compound, space group, theory, remark, total magnetic moment per formula unit [μ_B]
tetragonal ScHfRh2, No. 139, r2SCAN meta-GGA, -, 0.00
monoclinic Sc2VTe5, No. 12, r2SCAN+rVV10, the magnetic order is undecided, 1.41
tetragonal Ca3Fe2O5Cl2, No. 139, WC, other calculations of this phase find no net moment, 7.85
trigonal Sc4TiMnCo6, No. 164, DFT (PBEsol), another spin order may be lower, 1.06
hexagonal strontium nickelate, -, r2SCAN meta-GGA, -, 0.00
orthorhombic FeGa, No. 53, r2SCAN meta-GGA, -, 0.00
tetragonal Ba2TiTaO6, No. 123, SCAN, other calculations of this phase find no net moment, 0.69
rhombohedral Hf2BO, No. 166, r2SCAN meta-GGA, -, 0.00
rhombohedral PbMgO3, No. 148, r2SCAN+rVV10, -, 0.00
β-pyrochlore CsOs2O6, -, DFT (PBE), -, 0.00
rhombohedral PbMnZrO5, No. 148, r2SCAN+U+rVV10, the magnetic order is undecided, 3.00
CrVO3, P1, r2SCAN+rVV10, -, 1.0